Sc2Al3SiGe (No. 1) was studied in OFR2, where its density of states within about 0.4 eV of the Fermi level equals 0.305 states/eV per atom. Within HSE06, Pd4Ni2Si7Ge (No. 8) is found to have a density of states within about 0.4 eV of the Fermi level of 0.243 states/eV per atom.